Computed values

| Formula | Space group | Method | CIE L* | a* value | CIELAB b* | CIELAB chroma C* |
|---|---|---|---|---|---|---|
| Cu3MnO6 | Cmmm | r²SCAN+U | 68 | 0.00 | -3 | 3 |